Calculated properties

Q: What does r²SCAN+rVV10 give for SnPbK2S4 in Pmn21, No. 31?
A: The E_above_hull is 74 meV/atom, the cohesion energy is 3.51 eV per atom, the ρ is 3.41 g/cm³ and the spin-orbit-corrected formation energy per atom is -0.894 eV per atom.

Task: estimate the PBEsol result for a neutral O vacancy in Ba2CoReO6 in Fm-3m (40-atom cell, from the pure elements) (remark: not the ground state; doubtful).
Answer: energy of formation 4.59 eV

Task: estimate the r²SCAN+rVV10 result for a (102)-oriented surface of InCdMgCuSe4 in I-4, No. 82.
Answer: surface energy 0.56 J m-2

Task: estimate the G₀W₀@r²SCAN result for ordered CuSe0.5S0.5 in R3m, No. 160 (start: r²SCAN).
Answer: hot-electron lifetime at 2 eV (G0W0) 7.1 fs, electron inelastic mean free path λ at 2 eV in the G0W0 approximation 1.2 nm, τh at 2 eV (G₀W₀) 1.9 fs, inelastic scattering length of holes at 2 eV in the G0W0 approximation 0.2 nm and electron inelastic mean free path λ at 5 eV in the G0W0 approximation 1.8 nm

Q: What does r²SCAN+SOC give for a (001)-oriented surface of Sc4BBi2 in I4/mmm, No. 139 (22.4 Å thick layer)?
A: The theoretical energy band gap is 0.00 eV.

Task: estimate the r2SCAN result for C on O's site next to Zr on Si's site in alpha-quartz SiO2 in P3221 (remark: C_O–Zr_Si(-2) has rearranged away from the named sites).
Answer: binding energy of the complex ((C_O-Zr_Si)[2−] formed from C_O[2−] + Zr_Si[0], > 0 is attractive) 1.25 eV

Task: estimate the r2SCAN result for ordered Hf0.5Zr0.5C in P4/mmm, No. 123.
Answer: maximum phonon energy 86 meV

Task: estimate the r²SCAN + SOC result for FeNb6As2 in P-62m, No. 189.
Answer: MAE density 0.13 MJ/m³ and magnetocrystalline anisotropy energy 0.12 meV per magnetic atom

Task: estimate the r2SCAN result for Au3Mg4 in R-3m, No. 166.
Answer: Au 5d orbital occupancy per atom 9.8 and EF-referenced center of mass of the occupied Au 5d partial DOS -5.20 eV

Q: What does r2SCAN give for ordered SnCdSe0.5Te1.5 in R-3m, No. 166 (in the Sn2Hg2SeTe3 lattice)?
A: The avg. NN distance rNN is 3.043 Å and the avg. NN distance at the Cd site (6 neighbors) is 2.994 Å.

Task: estimate the PBEsol result for ordered CuI0.75Cl0.25 in P-43m, No. 215 ((001) plane strained biaxially by -0.5%).
Answer: harmonic average of the effective mass of holes over crystal directions 0.429 m_e, E_strained − E_unstrained 0.219 meV/atom and avg. in-plane stress (+ = tension) -0.225 GPa

Task: estimate the PET-OMat-S (machine-learned potential) result for Zn2Ni3Mo in P4/mmm, No. 123.
Answer: lowest Γ-point phonon frequency excluding acoustic modes (imaginary reported as negative) 99.85 cm^-1

Q: What does r²SCAN with HSE06 band edges give for a H monovacancy (V_H) in KZrHP2O8 in P2/c, No. 13?
A: The number of unpaired electrons in the +1 charge state is 0.00, the number of unpaired electrons in the 0 charge state is 1 and the number of unpaired electrons in the -1 charge state is 0.00.

Task: estimate the r²SCAN+rVV10 result for GaPb2LiCl6 in R3, No. 146.
Answer: effective mass of electrons 1.90 m_e

Task: estimate the r2SCAN result for Ca2AgAu2 in P4/mbm.
Answer: (ρλ)_max (worst transport axis) 21.5 ×10⁻¹⁶ Ω m²

Q: What does r²SCAN + SOC give for CuPtNiMn in F-43m, No. 216?
A: The spin-only magnetisation is 1.05 T.

Q: What does HSE06 give for Ti on Zr's site in amorphous Zr2Al2O7 (mean over sites) (remark: this method missed its lab check; a learned potential made the glass; only 3 of 6 sites gave a value)?
A: The vertical level position in the gap measured from EV, charge change +1 to 0 is 2.75 eV, the E_CBM − ε_vert(+1→0) is 2.72 eV, the vertical level position in the gap measured from EV, charge change -2 to -1 is 3.90 eV and the E_CBM − ε_vert(-2→-1) is 1.42 eV.

Q: What does r²SCAN+U+rVV10 give for BaCuO2 (barium cuprate) in C2, No. 5?
A: The largest atomic magnetic moment is 0.54 μ_B, the volume magnetization μ0M is 0.00 T and the ferromagnetic stabilization energy relative to the lowest competing magnetic order is -68 meV per magnetic atom.

Task: estimate the r²SCAN+U+rVV10 result for TiAl2Br8 in Pnnm, No. 58.
Answer: shear modulus μ 6.2 GPa, elastic modulus (E) 15.7 GPa, transverse contraction ratio 0.27, ρ 3.66 g/cm³, hydrostatic bulk modulus 9.9 GPa and universal anisotropy 2.8

Task: estimate the r²SCAN+rVV10 result for a P21/c SrBiO3(10-1)/F-43m InAs(110) stack.
Answer: work of separation per unit area 1.60 J m-2, closest atomic contact across the interface 1.79 Å and dipole potential step across the interface -0.809 eV

Q: What does HSE06 + SOC give for holes in ordered Hg0.5Zn0.5Te in Pmn21, No. 31?
A: The Seebeck coefficient at 600 K and a carrier concentration of 1e+18 cm⁻³ is 481 μV K⁻¹, the Seebeck coefficient at 600 K and a carrier concentration of 1e+19 cm⁻³ is 291 μV K⁻¹, the Seebeck coefficient at 600 K and a carrier concentration of 1e+20 cm⁻³ is 143 μV K⁻¹ and the Seebeck coefficient at 600 K and a carrier concentration of 1e+21 cm⁻³ is 52 μV K⁻¹.

Q: What does PBEsol, at the ground state's structure give for LHO pyrochlore?
A: The estimated EC − E_5d(Ce³⁺) is 0.58 eV.

Task: estimate the HSE06 result for Y2SnSe4 in C2/m.
Answer: theoretical energy band gap 1.23 eV

Task: estimate the r²SCAN+rVV10 result for Ta3TeI7 in P63mc.
Answer: atomic volume 32.1 Å³ per atom